Computed values

We ran r2SCANh on MgSnP2 in #9 and found that its calculated least direct gap is 2.24 eV, its density is 3.06 g/cm³ and its energy above competing phases is 114 meV/atom.
When SiOSe in #36 is calculated with r2SCAN+rVV10, the lowest optical vibration at Γ is 94 cm⁻¹ and the highest vibration at Γ, with the longitudinal shift is 1161 cm⁻¹.
When RbBr in #194 is calculated with r2SCAN+rVV10, the formation energy is -1.96 eV per atom. As measured, RbBr (cubic, Fm-3m) has a formation enthalpy of -394.6 kJ/mol (298 K).
We ran r²SCAN on K4FeTe3O12 in R3m and found that its density is 4.90 g/cm³, its energy above competing phases is 32 meV/atom and its cohesive energy is 3.91 eV/atom.
We ran r²SCAN on Pd5HgSe in #123 and found that its formation energy is -0.23 eV per atom.
We ran GGA-PBE on Ti2CN in P4/mmm and found that its density of states within about 0.2 eV of the Fermi level is 0.308 states/eV per atom and its mean Fermi velocity is 6.090 10⁵ m/s.
When CaMgAgCd in #216 is calculated with r²SCAN, the calculated band gap is 0.00 eV.
We ran GGA-PBEsol on Hf4Si3GeS4 in #121 and found that its density is 8.471 g/cm³, its mean distance to the nearest neighbour is 2.583 Å, its lattice constant a is 4.981 Å, its lattice constant c is 15.79 Å, its mean distance from Si to its 8 nearest neighbours is 2.632 Å and its mean distance from Ge to its 8 nearest neighbours is 2.638 Å.
We ran PET-MAD-S 1.6 (machine-learned potential) on In4AlN3As2 in R3m and found that its volume is 18.7 Å³ per atom.
We ran r²SCAN on Lu5Ge3C in P63/mcm and found that its density is 9.95 g/cm³, its energy above competing phases is -10 meV/atom, its cohesive energy is 5.38 eV/atom and its states at Fermi level is 0.62 per eV per atom.
We ran r2SCAN+rVV10 on CaAc2Te3 in Immm and found that its magnetic moment is 0.00 μB per atom.
We ran HSE on RbCuSc2Se4 in Cmcm and found that its calculated least direct gap is 1.70 eV.